DFT results

- YAlGeO5 [Pbam]: r2SCAN G 110 GPa, E-modulus 279 GPa
- tetragonal Mn1 Zn2 [I41/amd, #141]: r2SCAN G 50 GPa, E-modulus 127 GPa
- monoclinic Ag2 Si1 Te3 [P21/c, #14]: r²SCAN+rVV10 G 13.7 GPa, E-modulus 36.3 GPa, Poisson's ratio 0.33, mass density 6.05 g/cm3, incompressibility K 34.8 GPa, universal elastic anisotropy index 0.57
- rhombohedral Bi1 C1 Zr6 [R-3, #148]: r2SCAN G 56.4 GPa, E-modulus 144 GPa, Poisson's ratio 0.28, mass density 7.44 g/cm3, incompressibility K 109 GPa, universal elastic anisotropy index 0.12
- monoclinic P2 Te1 [C2/m, #12]: r²SCAN+rVV10 G 15.3 GPa, E-modulus 39.5 GPa, Poisson's ratio 0.29, mass density 4.39 g/cm3, incompressibility K 24.7 GPa, universal elastic anisotropy index 5.7
- tetragonal F1 N1 O2 Zn4 [I-4, #82]: r2SCAN G 35 GPa, E-modulus 97 GPa
- orthorhombic Si4 Ti3 [Cmcm, #63]: r2SCAN G 84.9 GPa, E-modulus 212 GPa, Poisson's ratio 0.25, mass density 4.15 g/cm3, incompressibility K 142 GPa, universal elastic anisotropy index 0.49
- orthorhombic Pd4 Sc5 Si6 [Immm, #71]: r2SCAN G 74.7 GPa, E-modulus 188 GPa, Poisson's ratio 0.26, mass density 5.46 g/cm3, incompressibility K 131 GPa, universal elastic anisotropy index 0.09
- hexagonal Ca1 Rh2 Zn3 [P6/mmm, #191]: r2SCAN G 45.0 GPa, E-modulus 119 GPa, Poisson's ratio 0.32, mass density 7.26 g/cm3, incompressibility K 103 GPa, universal elastic anisotropy index 0.59
- Li2Mg3Al2Te2Se5 [P-3m1]: r2SCAN G 18 GPa, E-modulus 45 GPa
- orthorhombic K1 La1 O4 Si1 [Pnma, #62]: r2SCAN G 35 GPa, E-modulus 94 GPa
- Laves phase U2Fe3Ge [P63/mmc]: r2SCAN G 27 GPa, E-modulus 75 GPa
- monoclinic Ga2 La3 Pd4 [C2/m, #12]: r2SCAN G 21.4 GPa, E-modulus 59.4 GPa, Poisson's ratio 0.39, mass density 8.15 g/cm3, incompressibility K 85.3 GPa, universal elastic anisotropy index 0.81
- tetragonal Nb5 Rh2 V1 [P-4m2, #115]: r2SCAN G 92.6 GPa, E-modulus 242 GPa, Poisson's ratio 0.31, mass density 9.08 g/cm3, incompressibility K 209 GPa, universal elastic anisotropy index 0.58
- monoclinic Ba7 Ca2 Cr2 Mn3 O20 [C2/m, #12]: r²SCAN+U G 47.5 GPa, E-modulus 122 GPa, Poisson's ratio 0.29, mass density 5.36 g/cm3, incompressibility K 95.0 GPa, universal elastic anisotropy index 0.28
- monoclinic Er1 F1 Mo1 O4 [P21/c, #14]: r2SCAN G 43.6 GPa, E-modulus 114 GPa, Poisson's ratio 0.31, mass density 6.04 g/cm3, incompressibility K 97.7 GPa, universal elastic anisotropy index 0.11
- tetragonal Ag2 Ga1 In1 Te4 [I-4, #82]: r2SCAN G 16 GPa, E-modulus 42 GPa
- LaYNi2Ge4 [Amm2]: r2SCAN G 51.4 GPa, E-modulus 133 GPa, Poisson's ratio 0.29, mass density 7.15 g/cm3, incompressibility K 104 GPa, universal elastic anisotropy index 0.19
- hexagonal Sb2 Ti1 Zr6 [P-62m, #189]: r2SCAN G 51.9 GPa, E-modulus 134 GPa, Poisson's ratio 0.29, mass density 6.91 g/cm3, incompressibility K 103 GPa, universal elastic anisotropy index 0.49
- tetragonal Ge1 Nd1 Ru1 [P4/nmm, #129]: r2SCAN G 44.5 GPa, E-modulus 114 GPa, Poisson's ratio 0.28, mass density 8.31 g/cm3, incompressibility K 85.6 GPa, universal elastic anisotropy index 1.2
- C9H9ClO3 [P21]: r²SCAN+rVV10 G 4.7 GPa, E-modulus 12.4 GPa, Poisson's ratio 0.33, mass density 1.55 g/cm3, incompressibility K 11.5 GPa, universal elastic anisotropy index 3.9
- rhombohedral Ca1 O6 Pb1 Ti2 [R3, #146]: r2SCAN G 55 GPa, E-modulus 146 GPa
- Fe3Ir4 [I4/mmm]: r2SCAN G 114 GPa, E-modulus 298 GPa, Poisson's ratio 0.31, mass density 16.6 g/cm3, incompressibility K 253 GPa, universal elastic anisotropy index 0.95
- rhombohedral Ag1 La4 Mg1 Zn2 [R-3m, #166]: r2SCAN G 19.1 GPa, E-modulus 50.2 GPa, Poisson's ratio 0.32, mass density 6.09 g/cm3, incompressibility K 46.1 GPa, universal elastic anisotropy index 1.5